{"compound": "Ta2ZrHfSi2", "space_group": "Cm, monoclinic", "method": "r2SCAN+SOC", "average DOS within approximately ±0.2 eV of the Fermi level [states/eV per atom]": 0.523}
{"compound": "LaPdBi", "space_group": "F-43m", "method": "r2SCAN+rVV10", "average on-site IFC (La) [N/m]": 116, "average on-site IFC (Pd) [N/m]": 53, "average on-site IFC (Bi) [N/m]": 101}
{"compound": "Y2CTe", "space_group": "P63/mmc, hexagonal", "method": "DFT (r2SCAN)", "reflectivity at 450 nm [%]": 26, "reflectivity at 550 nm [%]": 40, "reflectivity at 633 nm [%]": 37, "reflectivity at 650 nm [%]": 36}
{"compound": "NbTaSi", "space_group": "Fmmm, orthorhombic", "method": "DFT (r2SCAN)", "second-order elastic constant C11 [GPa]": 331, "second-order elastic constant C12 [GPa]": 151, "second-order elastic constant C13 [GPa]": 156, "second-order elastic constant C22 [GPa]": 384, "second-order elastic constant C23 [GPa]": 114, "second-order elastic constant C33 [GPa]": 381}
{"compound": "Cu2Ni2La3Ge2Si2", "space_group": "Immm, orthorhombic", "method": "DFT (r2SCAN)", "ρ × λ (worst axis) [×10⁻¹⁶ Ω m²]": 24.5}
{"compound": "Mo2Y2O7", "space_group": "I41/a, tetragonal", "method": "hybrid DFT (HSE06)", "maximum absolute site-projected moment within Mo spheres [μ_B]": 1.12}
{"compound": "Zr4NbAu3", "space_group": "P4/mmm", "method": "DFT (r2SCAN)", "number of 4d electrons per zirconium atom in filled states": 3.1, "occupied Zr 4d band centre relative to EF [eV]": -1.98, "number of 4d electrons per niobium atom in filled states": 4.4, "occupied Nb 4d band centre relative to EF [eV]": -1.36, "number of 5d electrons per gold atom in filled states": 9.5, "occupied Au 5d band centre relative to EF [eV]": -5.23}
{"compound": "MnTlKBr4", "space_group": "P21/m, monoclinic", "method": "r2SCAN+U+rVV10", "electron mass 7° off the ab-plane normal [m_e]": 0.88, "electron effective mass me* at 7° from a [m_e]": 1.2, "electron mass parallel to the b-axis [m_e]": 1.4}
{"compound": "Hf4PdC2", "space_group": "Cmcm", "method": "DFT (r2SCAN)", "plasma energy ħω_p [eV]": 3.35, "RMS Fermi velocity [×10⁵ m/s]": 4.10, "ρ0 × λ [×10⁻¹⁶ Ω m²]": 18.9, "smallest principal plasma frequency [eV]": 1.79, "max. plasma freq. [eV]": 4.89, "resistivity–mean free path product along the best axis [×10⁻¹⁶ Ω m²]": 9.46}
{"compound": "Ag3WO3F3", "space_group": "R3", "method": "DFT (r2SCAN)", "E_form [eV per atom]": -1.7}
{"compound": "Pt5Ni6Ge", "space_group": "Immm, orthorhombic", "method": "DFT (r2SCAN)", "ρ × λ (worst axis) [×10⁻¹⁶ Ω m²]": 12.0, "spin polarisation of the current [%]": 55}
{"compound": "Sc4As3S", "space_group": "Cmmm, orthorhombic", "method": "LAK", "average DOS within approximately ±0.2 eV of the Fermi level [states/eV per atom]": 0.229}
{"compound": "76Ta2O5–24Nb2O5 glass (mol%)", "method": "r2SCAN+rVV10", "remark": "a learned potential made the glass", "electronic dielectric constant": 4.35, "ε_static": 22.4}
{"compound": "Ga2Ba3O6", "space_group": "I4/mmm, tetragonal", "method": "DFT (r2SCAN)", "me* [m_e]": 0.42}
{"compound": "Mg5Pt10Si16", "space_group": "F-43m", "method": "DFT (r2SCAN)", "dν/dP of the highest-wavenumber mode [cm-1/GPa]": 7.1, "−∂ln ν/∂ln V for the topmost phonon mode": 2.06, "lowest Grüneisen parameter among modes from 50 cm-1 upward": 0.39, "K0 [GPa]": 141}
{"compound": "interface of In0.4375Ga0.5625As0.125P0.875 with Al0.75Ga0.25As0.8125P0.1875 on a (001) GaAs substrate", "method": "HSE06 + spin-orbit coupling", "Ec(second layer) - Ec(first layer) [eV]": 0.034, "Ev(first layer) - Ev(second layer) [eV]": 0.095, "calculated Eg(first layer) [eV]": 1.812, "calculated Eg(second layer) [eV]": 1.941}
{"compound": "IrNa4O5", "space_group": "P-1, triclinic", "method": "DFT (r2SCAN)", "number of 5d electrons per iridium atom in filled states": 6.1, "DOS-weighted average of E − E_VBM over occupied Ir 5d states [eV]": -4.83, "number of 2p electrons per oxygen atom in filled states": 5.0, "DOS-weighted average of E − E_VBM over occupied O 2p states [eV]": -2.61}
{"compound": "P-6m2 GaSe(0001) on Pnma GeSe(100)", "method": "r2SCAN+rVV10 with HSE06 band edges", "Ev(film) - Ev(substrate) [eV]": -0.568, "Ec(film) - Ec(substrate) [eV]": -0.120}
{"compound": "Sn2PbBaSe4", "space_group": "P2/m, monoclinic", "method": "r2SCAN+rVV10", "hole mass mh at 4 degrees from [10−1] [m_e]": 0.14, "hole effective mass perpendicular to that direction [m_e]": 0.13}
{"compound": "Y8Ge3SbTe4", "space_group": "R-3m, rhombohedral", "system": "121Sb Mössbauer spectrum", "method": "r2SCAN+rVV10", "isomer shift (IS) at the Sb site relative to InSb [mm/s]": 1.59, "Sb Mössbauer quadrupole coupling constant e²qQ [mm/s]": -0.66, "antimony electric field gradient (Vzz) [×10²¹ V/m²]": 1.51, "EFG asymmetry parameter η at the Sb site": 0.00}
{"compound": "In5AuSc", "space_group": "P4/mmm, tetragonal", "system": "uniaxial [001] strain of -1%", "method": "DFT (r2SCAN)", "average volume per atom [Å³ per atom]": 23}
{"compound": "Rb2KPdCl5F", "space_group": "Cm", "method": "DFT (PBEsol)", "isotropic aggregate VP [km/s]": 2.922, "transverse acoustic velocity vT in polycrystalline form [km/s]": 1.244, "Debye temperature from elastic constants [K]": 140.2}
{"compound": "SiS2", "space_group": "P21/c", "system": "B on Si's site, in the growth that favours it most", "method": "r2SCAN+rVV10 with HSE06 band edges", "formation energy ΔEf with the Fermi level at the center of the bandgap [eV]": 0.60}
{"compound": "W3Nb", "space_group": "Immm, orthorhombic", "system": "4 GPa", "method": "r2SCAN+SOC", "average DOS within approximately ±0.2 eV of the Fermi level [states/eV per atom]": 0.363, "mean Fermi velocity ⟨vF⟩ [10⁵ m/s]": 7.680}